Simulation summary

Formula & Symmetry & Method & Result \\
\hline
rhombohedral GaInP2 & R-3m, #166 & r2SCAN+D3(BJ)-ATM & volume of the unit cell (hexagonal axes) 548.2 Å³; number of formula units Z 6 \\
trigonal Al2C4Ta3Ti3 & P-3m1, #164 & optB88-vdW & volume of the unit cell (Z = 1) 156.4 Å³ \\
tetragonal LiMg5Sc4 & P4/mmm, #123 & DFT (PBE) & volume of the unit cell 228.0 Å³; number of atoms in the cell 10; volume per atom 22.80 Å³ \\
orthorhombic Al2BInP2Sb2 & Pmm2, #25 & DFT (PBEsol) & volume of the unit cell (8 atoms) 182.7 Å³; volume per atom 22.83 Å³ \\
Zr2C & Pnma & PET-OMat-S (machine-learned potential) & volume of the unit cell (Z = 4) 207.5 Å³ \\
CaPtH2 & P4/mmm & r2SCAN meta-GGA & volume of the unit cell (4 atoms) 47.96 Å³ \\
orthorhombic MoNi7 & Amm2, #38 & DFT (PBEsol) & volume of the unit cell (16 atoms) 174.7 Å³ \\
tetragonal LiLuS2 & I41/amd, #141 & MACE-MPA-0 (machine-learned potential) & volume of the unit cell 309.7 Å³; number of atoms in the cell 16 \\